First-principles data

Q: What does GGA-PBE give for PbSi2Ge3 (P3m1, #156)?
A: The unit cell volume is 152.5 Å³ and the number of atoms in the cell is 6.

Task: estimate the r²SCAN result for magnesium telluride (P3m1, #156).
Answer: unit cell volume (Z = 6) 405.6 Å³